{"formula": "RhPd3Te6", "sg": "#146", "xc": "DFT-HSE06", "density of states within about 0.4 eV of the Fermi level [states/eV per atom]": 0.442}
{"formula": "SrAuZn", "sg": "Pnma", "xc": "SOGGA", "density of states within about 0.4 eV of the Fermi level [states/eV per atom]": 0.567}
{"formula": "CoPd8", "sg": "#139", "xc": "DFT-r2SCAN", "density of states within about 0.4 eV of the Fermi level [states/eV per atom]": 1.037, "spin polarisation near the Fermi level [%]": -30.87, "largest spin moment on one atom [μB]": 2.365}
{"formula": "W4CoCuAl10", "sg": "Pmmm", "case": "Ge substituting for Al (next to 6 Al, 1 Co, 1 Cu and 4 W), 5% Ge", "xc": "DFT-PBEsol", "density of states within about 0.4 eV of the Fermi level [states/eV per atom]": 0.388, "spin polarisation near the Fermi level [%]": -38.69, "net spin moment of the cell [μB]": 3.053, "largest spin moment on one atom [μB]": 1.329}
{"formula": "NbTaC2", "sg": "P3m1", "xc": "DFT-r2SCAN", "density of states within about 0.4 eV of the Fermi level [states/eV per atom]": 0.389}
{"formula": "Mg3Y3Pt2Cu", "sg": "#157", "xc": "HSE12", "density of states within about 0.4 eV of the Fermi level [states/eV per atom]": 0.539}
{"formula": "MoPtO4", "sg": "I41md", "case": "on the lattice of MnPtO4", "xc": "DFT-r2SCAN", "density of states within about 0.4 eV of the Fermi level [states/eV per atom]": 0.509}
{"formula": "Mg2LaSi2", "sg": "I4/mmm", "case": "As substituting for Si, 4.17% As", "xc": "AM05", "density of states within about 0.4 eV of the Fermi level [states/eV per atom]": 0.427}
{"formula": "Nb5Se4", "sg": "#87", "case": "Pb atom occupying a Nb lattice site (7-fold site), substituted fraction x = 1/15", "xc": "r²SCAN+SOC", "density of states within about 0.4 eV of the Fermi level [states/eV per atom]": 0.503}
{"formula": "Ti3Ni4", "sg": "#148", "xc": "AM05", "density of states within about 0.4 eV of the Fermi level [states/eV per atom]": 0.922}
{"formula": "Sr2PtCu3As4", "sg": "#115", "xc": "DFT (LDA)", "density of states within about 0.4 eV of the Fermi level [states/eV per atom]": 0.394}
{"formula": "NbPtS4", "sg": "#164", "case": "Cl atom occupying a S lattice site (next to 3 Nb), substituted fraction x = 1/16", "xc": "HSE06+D3(BJ)", "density of states within about 0.4 eV of the Fermi level [states/eV per atom]": 0.254}
{"formula": "DyPtSb", "sg": "I-4m2", "case": "at 3 GPa", "xc": "DFT-PBEsol", "density of states within about 0.4 eV of the Fermi level [states/eV per atom]": 1.756, "largest spin moment on one atom [μB]": 4.722}
{"formula": "W2Co8NiGa", "sg": "#156", "xc": "DFT-r2SCAN", "density of states within about 0.4 eV of the Fermi level [states/eV per atom]": 0.902, "spin polarisation near the Fermi level [%]": -46.75, "largest spin moment on one atom [μB]": 1.903}
{"formula": "Ti3FeAl3Si2", "sg": "P31m", "case": "Ni substituting for Si, 1 in 6", "xc": "DFT (LDA)", "density of states within about 0.4 eV of the Fermi level [states/eV per atom]": 0.679}
{"formula": "LaCu3", "sg": "#194", "xc": "r²SCAN+SOC", "density of states within about 0.4 eV of the Fermi level [states/eV per atom]": 0.564}
{"formula": "GdZr2Pd2", "sg": "#139", "xc": "MVS", "density of states within about 0.4 eV of the Fermi level [states/eV per atom]": 0.774, "spin polarisation near the Fermi level [%]": 6.85, "largest spin moment on one atom [μB]": 6.922}
{"formula": "ScZnIn2", "sg": "#123", "case": "neutral B in an interstitial position, 32-atom simulation cell", "xc": "DFT-r2SCAN", "density of states within about 0.4 eV of the Fermi level [states/eV per atom]": 0.349}
{"formula": "YCo9Si2", "sg": "#141", "case": "Al atom occupying a Si lattice site, substituted fraction x = 1/4", "xc": "DFT-r2SCAN", "density of states within about 0.4 eV of the Fermi level [states/eV per atom]": 0.874, "spin polarisation near the Fermi level [%]": -52.84, "net spin moment of the cell [μB]": 25.41, "largest spin moment on one atom [μB]": 1.664}
{"formula": "ScZrRh2", "sg": "#123", "case": "W atom occupying a Sc lattice site, substituted fraction x = 1/8", "xc": "DFT-r2SCAN", "density of states within about 0.4 eV of the Fermi level [states/eV per atom]": 0.629}
{"formula": "PtCuZn3Sn2", "sg": "#194", "case": "Pb atom occupying a Sn lattice site, substituted fraction x = 1/12", "xc": "DFT-HSE06", "density of states within about 0.4 eV of the Fermi level [states/eV per atom]": 0.221}
{"formula": "V4Pd4AgAu3", "sg": "#5", "case": "(001) biaxial strain, ε = -0.5%", "xc": "DFT-r2SCAN", "density of states within about 0.4 eV of the Fermi level [states/eV per atom]": 0.841, "spin polarisation near the Fermi level [%]": 42.02, "largest spin moment on one atom [μB]": 1.714}
{"formula": "CoAl4", "sg": "#139", "case": "neutral Al-on-Co antisite, 25-atom simulation cell", "xc": "AM05", "density of states within about 0.4 eV of the Fermi level [states/eV per atom]": 0.391}
{"formula": "V6CrGe", "sg": "#200", "xc": "r²SCAN+rVV10", "density of states within about 0.4 eV of the Fermi level [states/eV per atom]": 0.868}